{"compound": "Pd3CdH", "space_group": "Pm-3m, no. 221", "system": "element: H", "method": "r2SCAN, harmonic", "root-mean-square displacement of H along one axis at 298 K by r2SCAN [Å]": 0.262}